Simulation summary

r2SCAN gives YIrZn (P-62m) a density of electronic states at εF of 0.44 per eV per atom.
r2SCAN gives the (0001) surface plane of Y3Co8Ge (P63/mmc) an E_surf of 1.58 J/m^2.
r2SCAN predicts that Mg3Zn2O5 (C2/m) has an atomic volume of 9.5 Å³/atom.
HSE06+D3(BJ) predicts that HfZr2SSe5 (P3m1) has a calculated direct band gap of 1.765 eV.
r2SCAN+rVV10 gives Th4GeSe2S (P2/m) a Th–S nearest-neighbor distance of 2.87 angstrom, a Th–Ge nearest-neighbor distance of 2.93 angstrom and a Th–Se nearest-neighbor distance of 2.99 angstrom.
r2SCAN gives Cr in dilute solid solution in MnCu3 (Pm-3m) (remark: it replaces Cu) an enthalpy of solution at saturation of 0.00 eV, a relaxation volume ΔV_rel of 1.2 Å³ per solute atom and a magnetic moment m of the solute of 3.1 μB.
r2SCAN gives HfNbAg2Ge4 (P4mm) a closest Ag–Ag contact distance of 2.68 angstrom, a closest Ge–Ge contact distance of 2.68 angstrom, an Ag–Ge nearest-neighbor distance of 2.74 angstrom, a Hf–Ge nearest-neighbor distance of 2.77 angstrom and a Nb–Ge nearest-neighbor distance of 2.77 angstrom.
HSE06 predicts that Li2MnV(PO4)2(OH)2 (P-1) has a calculated minimum direct band gap of 2.74 eV.
r2SCAN+rVV10 predicts that GeTe2 (Fdd2) has a ΔHf of -0.01 eV atom⁻¹.
HSE06+D3(BJ) gives CdBr2 (cadmium(II) bromide) (P3m1) a softest optical mode frequency at q = 0 (negative if unstable) of 17.86 cm^-1.
r2SCAN predicts that CuGeSbO5 (C2/c) has an absolute value of the nuclear quadrupole coupling constant of germanium of 23.0 MHz, a highest NQR transition frequency for Ge of 3.83 MHz, a principal EFG component Vzz at the Sb site of 8.01 ×10²¹ V/m², an EFG asymmetry (Sb) of 0.47, an absolute value of the nuclear quadrupole coupling constant of antimony of 105 MHz and a highest NQR transition frequency for Sb of 30.3 MHz.
HSE06 gives the (110) surface plane of La9Ga4 (I4/m) (8.6 Å thin film) a calculated band gap of 0.00 eV.
r2SCAN with HSE06 band edges gives a hydrogen interstitial in Ag2Ga2SeS3 (C2) an ε(1−/1+) − Ev of 1.64 eV and an Ec − ε(1−/1+) of 0.39 eV.
r2SCAN+U predicts that MgV4O10 (P-1) has an energy above the convex hull of 30 meV/atom and a calculated density of 3.18 g/cc.
HSE06 with spin–orbit coupling predicts that p-type conduction in Te2SO7 (Pmn21) has a S (600 K, doping 1e+18 cm⁻³) of 704 μV K⁻¹, a S (600 K, doping 1e+19 cm⁻³) of 506 μV K⁻¹, a S (600 K, doping 1e+20 cm⁻³) of 311 μV K⁻¹ and a S (600 K, doping 1e+21 cm⁻³) of 135 μV K⁻¹.
r2SCAN gives FeBe4Al (F-43m) a ΔHf of -0.19 eV atom⁻¹.
r2SCAN+rVV10 predicts that Na2LiTaSe4 (P-42m) has a ΔHf of -1.09 eV atom⁻¹.
r2SCAN+U+rVV10 predicts that BaCuO2 (barium cuprate) (Cmcm) has a calculated minimum direct band gap of 1.65 eV.
HSE06 gives Ba2SrI6 (P-62m) (+1.6% uniaxial strain along [11-20]) a strain averaged over the two transverse directions of -0.580 %.
r2SCAN with HSE06 band edges predicts that a zirconium-on-calcium antisite defect in Ca2Zr3O8 (C2/m) (remark: further charges may be stable) has an ε(1+/2+) − Ev of 4.55 eV and an Ec − ε(1+/2+) of 0.85 eV.
r2SCAN predicts that the (100) surface of GaAlAs2 (Imm2) (7.4 Å film) (remark: doubtful) has a density of electronic states g(E) within roughly 0.2 eV on either side of the Fermi level of 0.300 states/eV per atom.
HSE06 gives Ag2CdSnSe4 (I-42m) a calculated band gap of 0.71 eV.
r2SCAN+rVV10 predicts that an indium atom occupying a germanium lattice site in Hf2Ge (I4/mcm) (1/8 substitution) (remark: doubtful: it includes the strain energy of another functional's geometry) has an energy of substitution of 2.02 eV.
r2SCAN+rVV10 shifted to the HSE06 gap predicts that RbHgAsCl6 (P312) has a long-wavelength refractive index of 1.92, an ε∞ of 3.69, a refractive index at 589 nm of 1.99, a long-wavelength Δn of 0.030, a refractive-index anisotropy at 589 nm of 0.037 and a Vd of 18.
HSE06 gives Sc on Hf's site next to Ta on Hf's site in monoclinic HfO2 (P21/c) an ε(0/1+) − Ev of 0.36 eV, an Ec − ε(0/1+) of 5.32 eV, an ε(1−/0) − Ev of 4.79 eV, an Ec − ε(1−/0) of 0.90 eV, an ε(2−/1−) − Ev of 5.39 eV and an Ec − ε(2−/1−) of 0.30 eV.
r2SCAN+rVV10 gives ScB2(10-11) [P6/mmm] on CaS(100) [Fm-3m] (remark: this method failed a lab check: work of separation) a work of separation of 0.843 J/m^2.
r2SCAN gives the (101) surface of Sr(OH)I (Pnma) a valence band maximum below the vacuum level of 5.63 eV.
r2SCAN with spin–orbit coupling predicts that ZnGa2SiAs4 (I-42m) has an undoped Seebeck coefficient at 600 K in the density-of-states scattering model of -838 μV K⁻¹ and an undoped Seebeck coefficient at 900 K in the density-of-states scattering model of -568 μV K⁻¹.
r2SCAN with spin–orbit coupling gives LuMnSi (Pnma) a magnetocrystalline anisotropy constant of 0.81 MJ/m³ and a magnetocrystalline anisotropy energy of 0.27 meV per magnetic atom.
r2SCAN predicts that Sc2InAl2 (Cmmm) has a Sc 3d partial density of states at the Fermi level per eV per Sc atom of 0.98, an In 5s partial density of states at the Fermi level per eV per In atom of 0.016, an In 5p partial density of states at the Fermi level per eV per In atom of 0.23 and an Al 3p partial density of states at the Fermi level per eV per Al atom of 0.19.
r2SCAN predicts that CaBi2TeO8 (Cmmm) has a DOS at EF with SOC of 0.13 per eV per atom.
r2SCAN predicts that Pr3SiN3Se2 (R-3) has a selenium 4p occupation number per atom of 4.7 and a centroid of the occupied Se 4p PDOS (E_VBM = 0) of -1.53 eV.